Ba3ClGaS4 (I4/mcm, no. 140) was studied in r2SCAN meta-GGA, where its unit cell volume (Z = 4) equals 977.8 Å³. vacancy-ordered double perovskite rubidium hexachlorostannate (Fm-3m, no. 225) was studied in AM05, where its unit cell volume equals 1095 Å³ and its number of atoms in the cell equals 36.